Within HSE06, Nb₂Ru (#164) is found to have a calculated bandgap energy of 0.00 eV. Within r2SCAN+rVV10, SrCu₂O₂(100) covered by YZn(110) is found to have a shortest interatomic distance across the interface of 2.09 angstrom and a potential step due to the interface dipole of 1.11 eV. Within r2SCAN+rVV10, C₈H₄K₂O₄ (#14) is found to have a mean Bader atomic volume of potassium of 19.7 Å3, a mean Bader atomic volume of hydrogen of 6.3 Å3, a mean Bader atomic volume of carbon of 9.4 Å3 and a mean Bader atomic volume of oxygen of 17.6 Å3. Fe2P-type Ni₂P was studied in r2SCAN, where its orbital-resolved DOS at EF for Ni 3d (eV⁻¹ per Ni atom) equals 0.66 and its orbital-resolved DOS at EF for P 3p (eV⁻¹ per P atom) equals 0.43. Within PBEsol, W₂Mo₂Ge₃Si₅ (#99) (remark: without LO-TO splitting) is found to have a highest-frequency Γ mode without LO–TO splitting of 411 1/cm. MgZrSn (#62) was studied in r2SCAN, where its resistivity–mean free path product along the worst axis equals 45.7 ×10⁻¹⁶ Ω m². Ta₂RuTe₄ (#2) was studied in r2SCAN+rVV10, where its orbital-resolved DOS at EF for Ru 4d (eV⁻¹ per Ru atom) equals 0.51, its orbital-resolved DOS at EF for Ta 5d (eV⁻¹ per Ta atom) equals 0.79, its orbital-resolved DOS at EF for Te 5s (eV⁻¹ per Te atom) equals 0.013 and its orbital-resolved DOS at EF for Te 5p (eV⁻¹ per Te atom) equals 0.18. MgHf2O5 (Cmcm) (at 600 K) was studied in r2SCAN, where its phononic part of the thermal conductivity for heat flow along the crystallographic a axis equals 6.0 W/mK, its κ_lat (b axis) equals 4.3 W/mK and its κ_lat (c axis) equals 5.4 W/mK.